Task: estimate the r2SCAN meta-GGA result for ScRhGa [P-6m2].
Answer: ab-plane ρ × λ 8.905 10⁻¹⁶ Ω m² and c-axis resistivity–mean free path product 29.10 10⁻¹⁶ Ω m²

Task: estimate the DFT (PBEsol) result for PdAu [R-3m].
Answer: ab-plane ρ × λ 7.827 10⁻¹⁶ Ω m² and c-axis resistivity–mean free path product 12.55 10⁻¹⁶ Ω m²

Q: What does DFT (PBEsol) give for BaPdCuGa [R3m]?
A: The ab-plane ρ × λ is 9.624 10⁻¹⁶ Ω m², the Poisson's ratio νH in the Hill approximation is 0.334, the longitudinal sound velocity vl (polycrystalline) is 3.525 km s⁻¹, the transverse acoustic velocity vT in polycrystalline form is 1.759 km s⁻¹ and the Debye temperature (elastic) is 207.9 K.

Task: estimate the r2SCAN meta-GGA result for PtNiAl2 [I-4m2].
Answer: ab-plane ρ × λ 11.59 10⁻¹⁶ Ω m², c-axis resistivity–mean free path product 20.26 10⁻¹⁶ Ω m² and energy per atom referenced to the Fm-3m structure 46.58 meV/atom

Task: estimate the DFT (PBEsol) result for CaLuZn [I4mm] (in the CaLaZn lattice).
Answer: ab-plane ρ × λ 19.25 10⁻¹⁶ Ω m² and c-axis resistivity–mean free path product 17.23 10⁻¹⁶ Ω m²

Q: What does r2SCAN meta-GGA give for Pt3Cd [P4/mmm]?
A: The ab-plane ρ × λ is 5.916 10⁻¹⁶ Ω m² and the c-axis resistivity–mean free path product is 17.91 10⁻¹⁶ Ω m².

Q: What does DFT (PBEsol) give for BaCuGe [P6_3/mmc]?
A: The ab-plane ρ × λ is 10.97 10⁻¹⁶ Ω m², the c-axis resistivity–mean free path product is 33.59 10⁻¹⁶ Ω m², the Poisson's ratio νH in the Hill approximation is 0.327, the longitudinal sound velocity vl (polycrystalline) is 3.627 km s⁻¹, the transverse acoustic velocity vT in polycrystalline form is 1.838 km s⁻¹ and the Debye temperature (elastic) is 209.7 K.

Task: estimate the DFT (PBEsol) result for MgPt2Si [I4/mmm] (in the MgPt2Ga lattice).
Answer: ab-plane ρ × λ 11.55 10⁻¹⁶ Ω m² and c-axis resistivity–mean free path product 6.163 10⁻¹⁶ Ω m²

Q: What does DFT (PBEsol) give for osbornite (titanium nitride) (-1.2% isotropic strain within the (111) plane)?
A: The ab-plane ρ × λ is 5.807 10⁻¹⁶ Ω m², the c-axis resistivity–mean free path product is 5.979 10⁻¹⁶ Ω m², the E_strained − E_unstrained is 4.863 meV/atom and the mean biaxial stress (tension positive) is -7.310 GPa.

Task: estimate the r2SCAN meta-GGA result for BaPdIn [P-6m2].
Answer: ab-plane ρ × λ 15.19 10⁻¹⁶ Ω m² and c-axis resistivity–mean free path product 16.65 10⁻¹⁶ Ω m²

Task: estimate the DFT (PBEsol) result for TiW [P4/nmm].
Answer: ab-plane ρ × λ 5.103 10⁻¹⁶ Ω m² and c-axis resistivity–mean free path product 8.367 10⁻¹⁶ Ω m²

Task: estimate the DFT (PBEsol) result for YScAu2Ga2 [P-3m1].
Answer: ab-plane ρ × λ 18.72 10⁻¹⁶ Ω m², c-axis resistivity–mean free path product 13.63 10⁻¹⁶ Ω m², Poisson's ratio νH in the Hill approximation 0.272, longitudinal sound velocity vl (polycrystalline) 4.336 km s⁻¹, transverse acoustic velocity vT in polycrystalline form 2.425 km s⁻¹ and Debye temperature (elastic) 300.9 K

Task: estimate the DFT (PBEsol) result for Mo2Al [I4/mcm].
Answer: ab-plane ρ × λ 16.81 10⁻¹⁶ Ω m², c-axis resistivity–mean free path product 7.361 10⁻¹⁶ Ω m², Poisson's ratio νH in the Hill approximation 0.295, longitudinal sound velocity vl (polycrystalline) 6.483 km s⁻¹, transverse acoustic velocity vT in polycrystalline form 3.493 km s⁻¹ and Debye temperature (elastic) 469.7 K